Computed values

Formula & Space group & Method & Remark & Magnetic moment [μB per formula unit] \\
\hline
LaTiGe & P4/nmm & r²SCAN+SOC & doubtful; other calculations of this phase find no net moment & 1.02 \\
GdSn$_{22}$SbO$_{48}$ & Cm, No. 8 & r2SCAN & the magnetic order is undecided & 7.00 \\
Ca2AgTaO6 & P21/m & r2SCAN & - & 0.00 \\
NaMnF$_{4}$ & C2/m, No. 12 & r2SCAN & the magnetic order is undecided & 4.00 \\
Ti$_{2}$Cu$_{3}$Al & P6$_{3}$/mmc, No. 194 & r2SCAN & - & 3.09 \\
huebnerite manganese tungstate & - & r²SCAN+rVV10 & other calculations of this phase find no net moment & 5.00 \\
Mo3Co3Ag2 & Pmm2 & AM05 & another spin order may be lower & 3.01 \\
thiophosphoryl fluoride & P2$_{1}$/c, No. 14 & r²SCAN+D3 & - & 0.00 \\
In$_{2}$Ge$_{3}$N$_{4}$ & R$\bar{3}$m, No. 166 & r2SCAN & - & 0.00 \\
YHo$_{2}$Cs$_{3}$Se$_{6}$ & C2/m, No. 12 & HSE06 & not the ground state & 8.00 \\
RbLi2Bi3Te3S3 & C2/m & r²SCAN+rVV10 & - & 0.00 \\
MgInPSe & R3m, No. 160 & r²SCAN+rVV10 & - & 0.00 \\
TlAg$_{15}$Mg$_{8}$Ge$_{8}$Se$_{32}$ & P$\bar{4}$, No. 81 & HSE06 & - & 0.00 \\
Ni$_{10}$Co$_{7}$Fe$_{6}$Si$_{7}$O$_{40}$ & Cm, No. 8 & r2SCAN & - & 41.00 \\
CuPt3O4 & Pmna & r²SCAN+rVV10 & - & 0.00 \\
bismuth sulfide & R$\bar{3}$m, No. 166 & r²SCAN+D4 & - & 0.00 \\
Eu$_{4}$Mg$_{4}$Fe$_{3}$H$_{22}$ & P$\bar{4}$3m, No. 215 & r2SCAN & - & 28.00 \\
L12 Fe$_{3}$Pt & - & PBE & - & 8.59 \\
vanadium(III) oxychloride & Pmmn, No. 59 & LAK & other calculations of this phase find no net moment & 2.00 \\
FeCr$_{2}$S$_{2}$Se$_{2}$ & C2/m, No. 12 & PBE & another spin order may be lower & 2.04 \\
KFe$_{4}$(PO$_{4}$)$_{3}$ & P2$_{1}$/c, No. 14 & r²SCAN+U & - & 8.0 \\
PbZn$_{2}$S$_{3}$ & Pmn2$_{1}$, No. 31 & r²SCAN+rVV10 & - & 0.00 \\
La$_{14}$MgBi & P4/mmm, No. 123 & r2SCAN & - & 0.00 \\
Cs3AsO4 & Fmm2 & r2SCAN & - & 0.00 \\